Simulation summary

Crystal & Symmetry & Method & Result \\
\hline
C3 Hf2 & Cmcm & MS-PBEl & cell volume V (Z = 4) 227.5 Å³ \\
Al2 La4 O1 & I4/mmm & SevenNet-0 (machine-learned potential) & cell volume V (Z = 2) 404.5 Å³ \\
Mo3 S8 W1 & Pmm2 & r2SCAN+rVV10 & cell volume V 217.0 Å³; number of formula units Z 1; volume per atom 18.08 Å³ \\
Rb2 S4 Sc1 Y1 & P2/m & SevenNet-0 (machine-learned potential) & cell volume V (8 atoms) 211.1 Å³ \\
Sc2Al & P63/mmc & optB86b-vdW & cell volume V (Z = 2) 125.4 Å³; volume per atom 20.90 Å³ \\
As3 Cs1 Mn3 Na2 & P4/nmm & DFT-r2SCAN & cell volume V 434.9 Å³; number of atoms in the cell 18; volume per atom 24.16 Å³ \\
Ge2 Mn2 Tm1 & I4/mmm & SevenNet-0 (machine-learned potential) & cell volume V 165.7 Å³; number of atoms in the cell 10 \\
cesium magnesium tribromide & P6₃/mmc & LAK & cell volume V (Z = 2) 328.7 Å³ \\
CrNb7Si8O32 & I-42m & DFT-r2SCAN & cell volume V 1007 Å³; number of formula units Z 2 \\
KBiP4O12 & P21 & DFT-r2SCAN & cell volume V 490.0 Å³; number of formula units Z 2 \\
B1 Ir3 Sc1 & P4/mbm & DFT-r2SCAN & cell volume V 273.0 Å³; number of atoms in the cell 20 \\
Cu1 S3 Sc1 Sr1 & Cmcm & MACE-MPA-0 (machine-learned potential) & cell volume V (Z = 4) 484.2 Å³ \\
Zn2SiO4 & Fd-3m & DFT-r2SCAN & cell volume V (56 atoms) 539.8 Å³; volume per atom 9.640 Å³ \\
Cu6InSn & P-6m2 & SevenNet-l3i5 (machine-learned potential) & cell volume V (8 atoms) 115.0 Å³ \\
bismuth tetroxide & C2/c & r2SCAN+D4 & cell volume V 337.9 Å³; number of atoms in the cell 24; volume per atom 14.08 Å³ \\
Nb2MnPd9 & P4/mmm & r2SCAN+rVV10 & cell volume V 180.0 Å³; number of formula units Z 1 \\